At the DFT (r2SCAN) level, Ba3Zn2In3 (C2/m) shows an unscreened intraband plasma energy of 3.06 eV, a lowest principal unscreened plasma frequency of 2.02 eV, a lowest plasmon energy of 9.37 eV, a plasmonic quality factor −ε_1/ε_2 at 633 nm of 0.46, a solar energy absorption of an opaque layer of 42 % and a visible transmittance T_vis at a film thickness of 10 nm of 37 %. According to DFT (r2SCAN), In substituting for Zn in Ca2Mg3Zn (R-3m) (1 in 4) has an electronic DOS in a window of about ±0.4 eV centered on the Fermi energy of 0.588 states/eV per atom.